First-principles data

Within r2SCAN+rVV10, Pb4PoTe3 in Pm-3m, no. 221 is found to have a volume of the conventional unit cell of 277.4 Å³ and a number of atoms in the cell of 8. stephanite (Ag5SbS4) was studied in rVV10, where its volume of the conventional unit cell (Z = 4) equals 874.4 Å³. Within PBEsol, beta-Nb2C is found to have a volume of the conventional unit cell (Z = 3) of 123.5 Å³ and a volume per atom of 13.72 Å³. Within PBEsol, Sn2ZnN in P63/mmc, no. 194 is found to have a volume of the conventional unit cell (8 atoms) of 141.5 Å³ and a volume per atom of 17.69 Å³. Within r2SCAN+U, CaMnSi2O6 in C2/c is found to have a volume of the conventional unit cell of 463.6 Å³, a number of formula units Z of 4 and a volume per atom of 11.59 Å³. CsBaLaF6 in I4mm was studied in r2SCAN, where its volume of the conventional unit cell equals 361.3 Å³ and its number of formula units Z equals 2. Within PBEsol, SrSi2 in P4/nmm, no. 129 is found to have a volume of the conventional unit cell of 137.9 Å³ and a number of formula units Z of 2. Sn5S2SeTe2 in R-3m, no. 166 was studied in SevenNet-0 (machine-learned potential), where its volume of the conventional unit cell (hexagonal axes) equals 851.8 Å³, its number of formula units Z equals 3 and its volume per atom equals 28.39 Å³. Within r2SCAN, Ti(AsO4)F in C2/c, no. 15 is found to have a volume of the conventional unit cell (28 atoms) of 359.0 Å³ and a volume per atom of 12.82 Å³. Rb2NaFeH6 in P-3m1, no. 164 was studied in BEEF-vdW, where its volume of the conventional unit cell (Z = 1) equals 176.9 Å³. diamond-cubic Ge in Fd-3m was studied in r2SCAN, where its volume of the conventional unit cell equals 182.7 Å³ and its number of atoms in the cell equals 8. Sc2PC2 in I4/mmm, no. 139 was studied in PBE, where its volume of the conventional unit cell equals 127.6 Å³, its number of atoms in the cell equals 10 and its volume per atom equals 12.76 Å³. PtAu in R-3m, no. 166 was studied in LDA, where its volume of the conventional unit cell (hexagonal axes, 6 atoms) equals 93.58 Å³. Nb2Os3Sn2 in R3m, no. 160 was studied in mBEEF, where its volume of the conventional unit cell (hexagonal axes, Z = 3) equals 364.6 Å³. Within PET-OMAD-S (machine-learned potential), CO2 in P43212, no. 96 is found to have a volume of the conventional unit cell (12 atoms) of 90.34 Å³. LiZrPdAl in F-43m was studied in PET-OMat-S (machine-learned potential), where its volume of the conventional unit cell (16 atoms) equals 257.9 Å³ and its volume per atom equals 16.12 Å³. Within WC, MgSnCl6 in P312 is found to have a volume of the conventional unit cell (Z = 1) of 182.5 Å³. LiF2H in R-3m, no. 166 was studied in PBEsol+D3(BJ), where its volume of the conventional unit cell (hexagonal axes) equals 99.78 Å³, its number of formula units Z equals 3 and its volume per atom equals 8.315 Å³. Within r2SCAN, MgLaTiO4 in I4mm, no. 107 is found to have a volume of the conventional unit cell (14 atoms) of 173.2 Å³. Within r2SCAN, Rb2Sb2Al2O7 in P-3m1, no. 164 is found to have a volume of the conventional unit cell (Z = 1) of 235.1 Å³. Within r2SCAN, BaAuSn in P-6m2, no. 187 is found to have a volume of the conventional unit cell (Z = 1) of 93.87 Å³. Within revTPSS, InBr3 in C2/m (remark: it relaxed far from the starting structure) is found to have a volume of the conventional unit cell of 646.1 Å³ and a number of atoms in the cell of 16. Within MACE-MPA-0 (machine-learned potential), Ru3RhSn8 in P422, no. 89 is found to have a volume of the conventional unit cell (Z = 1) of 238.6 Å³. Within r2SCAN+U, CaFeTeO6 in C2, no. 5 is found to have a volume of the conventional unit cell (Z = 2) of 227.9 Å³.